{"formula": "WTiO5", "sg": "Pmc2_1", "xc": "GGA-PBEsol", "volume of the conventional unit cell [Å³]": 224.0, "number of formula units Z": 2}
{"formula": "Ba3CS", "sg": "C2/m", "xc": "r²SCAN", "unit-cell volume [Å³]": 4860, "number of atoms in the cell": 120, "volume per atom [Å³]": 40.50}
{"formula": "Sn2S3Te", "sg": "Pm", "xc": "rev-vdW-DF2", "volume of the conventional unit cell [Å³]": 158.6, "number of formula units Z": 1, "volume per atom [Å³]": 26.43}
{"formula": "LiVF5", "sg": "C2/c", "xc": "r2SCAN+U", "unit cell volume (28 atoms) [Å³]": 342.2}
{"formula": "Al2InP3", "sg": "P3m1", "xc": "GGA-PBE", "unit cell volume (6 atoms) [Å³]": 135.6}
{"formula": "AuCN (aurous cyanide)", "sg": "P6mm", "xc": "rev-vdW-DF2", "conventional cell volume (3 atoms) [Å³]": 50.94}
{"formula": "Cd5SSe4", "sg": "I-4m2", "xc": "PET-MAD-S 1.6 (machine-learned potential)", "unit-cell volume [Å³]": 562.1, "number of formula units Z": 2}
{"formula": "GaPtMg2O6", "sg": "R3", "xc": "SG4", "unit cell volume (hexagonal axes, Z = 3) [Å³]": 306.5}
{"formula": "Si3CGe2", "sg": "I-4m2", "xc": "PET-OMAD-S (machine-learned potential)", "unit cell volume [Å³]": 203.1, "number of atoms in the cell": 12}
{"formula": "AgFeAs", "sg": "P4/nmm", "xc": "GGA-PBEsol", "volume of the conventional unit cell (6 atoms) [Å³]": 88.69}
{"formula": "ZnZr3", "sg": "Pmm2", "xc": "r2SCAN+SOC", "unit cell volume [Å³]": 84.11, "number of formula units Z": 1, "volume per atom [Å³]": 21.03}
{"formula": "Sb17S27", "sg": "P1", "xc": "r2SCAN+rVV10", "unit-cell volume (Z = 1) [Å³]": 1115, "volume per atom [Å³]": 25.33}
{"formula": "(H3O)2SO4·6H2O", "sg": "Cc", "xc": "r2SCAN+rVV10", "volume of the unit cell (Z = 4) [Å³]": 1099, "volume per atom [Å³]": 8.860}
{"formula": "PtCeSi2", "sg": "Cmcm", "xc": "GGA-PBE", "unit cell volume (Z = 4) [Å³]": 302.0}
{"formula": "Au3Pd2Ba3", "sg": "Cmcm", "xc": "GGA-PBEsol", "cell volume [Å³]": 886.4, "number of atoms in the cell": 32}
{"formula": "ordered Al0.5In0.5N", "sg": "Cmmm", "xc": "GGA-PBEsol", "volume of the unit cell (16 atoms) [Å³]": 213.8}